MACE-MPA-0 (machine-learned potential) predicts that the cobalt arsenide CoAs (Pnma) has a unit cell volume (8 atoms) of 107.9 Å³.
r2SCAN gives the strontium nickel copper silicide SrNiCuSi (R3m) a unit cell volume (hexagonal axes) of 226.6 Å³, a number of atoms in the cell of 12 and a volume per atom of 18.88 Å³.
HSE06+D3(BJ) predicts that CuSbS4 (C2/c) has a unit cell volume of 571.1 Å³ and a number of formula units Z of 4.
BLYP predicts that K2NiF4-type Ba2ZrS4 has a unit cell volume of 413.8 Å³ and a number of atoms in the cell of 14.
PET-OMat-S (machine-learned potential) predicts that Fe4GaAl3 (Pmmm) has a unit cell volume of 95.54 Å³ and a number of formula units Z of 1.
PET-OMAD-S (machine-learned potential) gives Cu2Al intermetallic (P-3m1) a unit cell volume of 73.53 Å³ and a number of atoms in the cell of 6.
MS1 gives BeSiAs2 (Amm2) a unit cell volume (32 atoms) of 611.5 Å³.
r2SCAN gives In2Al2NSb3 (P-4m2) a unit cell volume (Z = 1) of 212.2 Å³.
HISS predicts that 2H-AuAlO2 has a unit cell volume of 88.03 Å³, a number of formula units Z of 2 and a volume per atom of 11.00 Å³.
r2SCAN+U+rVV10 gives the manganese bromide MnBr2 (Pna2_1) a unit cell volume (Z = 4) of 371.2 Å³ and a volume per atom of 30.93 Å³.
r2SCAN gives BaAu2 intermetallic (P6/mmm) a unit cell volume of 84.72 Å³ and a number of formula units Z of 1.
r2SCAN gives Ni3AuCu2Sn2 intermetallic (Amm2) a unit cell volume (16 atoms) of 226.2 Å³ and a volume per atom of 14.14 Å³.
MACE-MPA-0 (machine-learned potential) predicts that In4AlN3Sb2 (Imm2) has a unit cell volume of 429.9 Å³, a number of atoms in the cell of 20 and a volume per atom of 21.50 Å³.
HSE06 gives the plutonium antimonide PuSb (Fm-3m) a unit cell volume of 254.6 Å³ and a number of atoms in the cell of 8.
Stillinger-Weber (force field) gives ZnCd4Se2S3 (C2) a unit cell volume (20 atoms) of 498.3 Å³ and a volume per atom of 24.92 Å³.
MACE-MPA-0 (machine-learned potential) predicts that Sc4IrCoPt2 (R-3m) has a unit cell volume (hexagonal axes, 24 atoms) of 405.8 Å³.
mBEEF gives SrSiTaVO8 (P3) a unit cell volume (Z = 1) of 170.8 Å³ and a volume per atom of 14.23 Å³.
r2SCAN gives Ge3Sn (P-3m1) a unit cell volume (8 atoms) of 206.3 Å³.
HSE06 gives Ga5AlP2Sb4 (P3m1) a unit cell volume of 312.7 Å³ and a number of formula units Z of 1.
r2SCAN+rVV10 gives SnZn4Se4Te (R3m) a unit cell volume (hexagonal axes) of 628.4 Å³ and a number of formula units Z of 3.
r2SCAN+rVV10 gives KNa2In(PO4)2 (P-3) a unit cell volume of 178.8 Å³ and a number of atoms in the cell of 14.
SevenNet-0+D3(BJ) (machine-learned potential) predicts that Au2BrCl (I4_1md) has a unit cell volume (16 atoms) of 427.4 Å³.
r2SCAN+rVV10 gives CsBaAsSe4 (Pnma) a unit cell volume of 916.2 Å³, a number of formula units Z of 4 and a volume per atom of 32.72 Å³.
r2SCAN gives Ti2RuC (P4/mmm) a unit cell volume of 102.9 Å³, a number of formula units Z of 2 and a volume per atom of 12.86 Å³.
PET-OMAD-S (machine-learned potential) predicts that wurtzite InAs has a unit cell volume of 113.1 Å³ and a number of formula units Z of 2.
LDA gives VMo2Si2C5 (P3m1) a unit cell volume of 112.1 Å³ and a number of formula units Z of 1.
r2SCAN+U gives KMnP3O9 (P-6c2) a unit cell volume (28 atoms) of 390.9 Å³ and a volume per atom of 13.96 Å³.
r2SCAN predicts that Ta5VC3 (P3m1) has a unit cell volume (9 atoms) of 120.1 Å³.
PET-OMat-S (machine-learned potential) gives FeIrAl2 (Fm-3m) a unit cell volume (16 atoms) of 205.0 Å³.
PBEsol gives the barium strontium indium nitride BaSr3In4N4 (I4mm) a unit cell volume (24 atoms) of 504.0 Å³.
TM gives cubic CaZrF6 (Fm-3m) a unit cell volume of 625.3 Å³ and a number of atoms in the cell of 32.
r2SCAN gives CuAu2Zn intermetallic (Fm-3m) a unit cell volume (16 atoms) of 240.2 Å³ and a volume per atom of 15.01 Å³.